DFT results

## Bi2HgIrO8 (space group Cmmm)
r2SCAN results
formation energy: -0.79 eV per atom